DFT results

formula & space group & method & remark & result \\
\hline
VMg₂O₃ & P2₁/m, #11 & r2SCAN+U & - & net moment per formula unit 0.00 μB \\
Sn₁₂HgSe₂₄ & R3̄, #148 & r2SCAN+rVV10 & - & net magnetic moment 0.00 μB per formula unit \\
CaMn8S16 & P-3m1 & r2SCAN+rVV10 & - & net magnetisation 26.0 μB per formula unit \\
CoTiGe & P6̄2m, #189 & r²SCAN & other calculations of this phase find no net moment & net magnetisation 0.62 μB per formula unit \\
Sn₂PdNi₉ & P4/mmm, #123 & GGA-PBEsol & another spin order may be lower & magnetic moment 1.87 μB/formula unit \\
ZnPdCoCa₂ & Imm2, #44 & GGA-PBEsol & - & magnetic moment 0.29 μB/formula unit \\
CuNiCo & P3̄m1, #164 & GGA-PBEsol & the magnetic order is undecided & total magnetic moment 2.1 μB per formula unit \\
SrAuBi & P63mc & r²SCAN & - & total spin moment 0.00 μB/formula unit \\